Simulation summary

Formula & Symmetry & Method & Remark & Energy of mixing from NaCl and LiCl in the Fm-3m structure [meV/atom] \\
\hline
Na3LiCl4 & Pm-3m & PBE & doubtful: it includes the strain energy of another functional's geometry & 24.26 \\